{"compound": "Ruddlesden-Popper SrLa2Al2O7", "space_group": "I4/mmm", "method": "r²SCAN", "conventional cell volume (Z = 2) [Å³]": 289.2, "volume per atom [Å³]": 12.05}
{"compound": "orthorhombic BiPd6Pb", "space_group": "Amm2", "method": "r²SCAN", "conventional cell volume [Å³]": 818.2, "number of formula units Z": 6, "volume per atom [Å³]": 17.05}
{"compound": "hexagonal ordered Ta0.5Nb0.5N", "space_group": "P-6m2", "method": "optB88-vdW", "conventional cell volume (4 atoms) [Å³]": 43.84}
{"compound": "tetragonal BeCuLi", "space_group": "P4/nmm", "method": "r²SCAN", "conventional cell volume (Z = 4) [Å³]": 146.3}
{"compound": "tetragonal CoNi2Mn", "space_group": "I4/mmm", "method": "MEAM (force field)", "conventional cell volume (Z = 2) [Å³]": 90.15, "volume per atom [Å³]": 11.27}
{"compound": "BaP3", "space_group": "P21/c", "method": "vdW-DF-C09", "conventional cell volume (16 atoms) [Å³]": 389.7}
{"compound": "trigonal CoPO4", "space_group": "P3121", "method": "PET-OMat-S (machine-learned potential)", "conventional cell volume (Z = 3) [Å³]": 255.3, "volume per atom [Å³]": 14.18}
{"compound": "hexagonal Pd2Ge", "space_group": "P-62m", "method": "HSE", "conventional cell volume [Å³]": 134.1, "number of atoms in the cell": 9}
{"compound": "cubic TiSe2", "space_group": "Pa-3", "method": "GFN1-xTB (tight binding)", "conventional cell volume (12 atoms) [Å³]": 229.1, "volume per atom [Å³]": 19.09}
{"compound": "cubic TiAlCaLaO6", "space_group": "F-43m", "method": "SevenNet-0 (machine-learned potential)", "conventional cell volume (Z = 4) [Å³]": 454.6}
{"compound": "rhombohedral BaSbO3", "space_group": "R3", "method": "GGA-PBEsol", "conventional cell volume (hexagonal axes) [Å³]": 506.8, "number of formula units Z": 6}
{"compound": "cubic BiCl3", "space_group": "Pm-3m", "method": "GGA-PBE", "conventional cell volume (Z = 1) [Å³]": 163.1}
{"compound": "ε-Ti2N", "space_group": "P42/mnm", "method": "r2SCAN+SOC", "conventional cell volume [Å³]": 73.63, "number of formula units Z": 2, "volume per atom [Å³]": 12.27}
{"compound": "trigonal Al3In3P2Sb4", "space_group": "P3m1", "method": "r²SCAN", "conventional cell volume [Å³]": 348.9, "number of formula units Z": 1, "volume per atom [Å³]": 29.07}
{"compound": "tetragonal Sc2YLaO6", "space_group": "P4/mmm", "method": "PET-OMat-S (machine-learned potential)", "conventional cell volume (10 atoms) [Å³]": 132.6}
{"compound": "rhombohedral TlKBr2", "space_group": "R-3m", "method": "r2SCAN+rVV10", "conventional cell volume (hexagonal axes) [Å³]": 426.7, "number of formula units Z": 3}
{"compound": "face-centered cubic Au", "method": "GGA-PBE", "conventional cell volume [Å³]": 71.77, "number of atoms in the cell": 4, "volume per atom [Å³]": 17.94}
{"compound": "orthorhombic V3NbC4", "space_group": "Pmm2", "method": "r²SCAN", "conventional cell volume [Å³]": 95.93, "number of atoms in the cell": 8}
{"compound": "beta-Al2TiO5", "space_group": "Cmcm", "method": "r2SCAN+rVV10", "conventional cell volume (32 atoms) [Å³]": 322.9}
{"compound": "orthorhombic GaIn2P3", "space_group": "Imm2", "method": "GGA-PBEsol", "conventional cell volume [Å³]": 282.0, "number of atoms in the cell": 12, "volume per atom [Å³]": 23.50}
{"compound": "hexagonal WMoN2", "space_group": "P-6m2", "method": "r²SCAN", "conventional cell volume [Å³]": 40.84, "number of formula units Z": 1}
{"compound": "tetragonal PtVTi2", "space_group": "P4/mmm", "method": "HSE", "conventional cell volume [Å³]": 59.93, "number of formula units Z": 1}
{"compound": "zinc-blende AlAs", "space_group": "F-43m", "method": "GGA-PBE", "conventional cell volume [Å³]": 188.7, "number of formula units Z": 4, "volume per atom [Å³]": 23.59}
{"compound": "CaYb2WO6", "space_group": "P21/c", "method": "GGA-PBE", "conventional cell volume [Å³]": 261.8, "number of atoms in the cell": 20}
{"compound": "tetragonal Cd4Ba4SiGe3", "space_group": "I4mm", "method": "SevenNet-0 (machine-learned potential)", "conventional cell volume [Å³]": 713.2, "number of atoms in the cell": 24}
{"compound": "triclinic GaInSb2O8", "space_group": "P-1", "method": "GGA-PBEsol", "conventional cell volume [Å³]": 139.5, "number of formula units Z": 1, "volume per atom [Å³]": 11.62}
{"compound": "B2S3", "space_group": "Cc", "method": "r²SCAN", "conventional cell volume (Z = 8) [Å³]": 1562}
{"compound": "orthorhombic Bi8Mg4EuSr3", "space_group": "Amm2", "method": "HSE", "conventional cell volume (Z = 2) [Å³]": 1017}
{"compound": "Nb2WTa5", "space_group": "Imm2", "method": "MACE-MPA-0 (machine-learned potential)", "conventional cell volume (Z = 2) [Å³]": 287.7}
{"compound": "monoclinic Zn2Au2LaIn", "space_group": "C2/m", "method": "HSE", "conventional cell volume [Å³]": 254.2, "number of atoms in the cell": 12, "volume per atom [Å³]": 21.19}
{"compound": "monoclinic Zr3SiO8", "space_group": "P2/m", "method": "GGA-PBEsol", "conventional cell volume (12 atoms) [Å³]": 138.3, "volume per atom [Å³]": 11.52}
{"compound": "trigonal Co2PtSi6", "space_group": "P-3m1", "method": "PET-OMat-S (machine-learned potential)", "conventional cell volume [Å³]": 125.3, "number of atoms in the cell": 9}